At the band alignment (HSE06, as a correction to r2SCAN+rVV10) level, a (0001)-oriented HfW$_2$O$_8$ surface (P$\bar{3}$m1) (against: GaAs) shows an E$_{CBM}$ − E$_{CBM}$(GaAs) for the most stable facet in HSE06 of -1.19 eV, a hybrid-functional (HSE06) hole barrier ΔE$_v$ from GaAs for the most stable surface of 4.93 eV and a lowest carrier injection barrier from GaAs calculated with the HSE06 hybrid functional of -1.19 eV.